FeIr3Ni3Ge in P4mm, No. 99 by DFT-PBEsol (remark: not the ground state) → cell volume V (8 atoms) 98.84 Å³
Hf3VAl2C2 in P3m1, No. 156 by DFT (r2SCAN) → unit cell volume 122.8 Å³, number of formula units Z 1, volume per atom 15.35 Å³
Ga2Te3 in Cc by DFT-PBE → conventional cell volume 655.1 Å³, number of atoms in the cell 20, volume per atom 32.76 Å³
HfTiS3Se in Pm, No. 6 by r2SCAN+D3(BJ) → cell volume V (6 atoms) 128.2 Å³
SiTeSe in P21/c, No. 14 by r2SCAN+rVV10 → unit cell volume (12 atoms) 358.2 Å³
AgCo3 in Pmmm by PET-OMat-S (machine-learned potential) → unit-cell volume 50.94 Å³, number of atoms in the cell 4, volume per atom 12.73 Å³
Ba3MoOSe4 in P-1, No. 2 by DFT (r2SCAN) → unit-cell volume 2217 Å³, number of atoms in the cell 72
hcp Cu in P63/mmc, No. 194 by EAM (force field) → unit cell volume (2 atoms) 23.95 Å³, volume per atom 11.98 Å³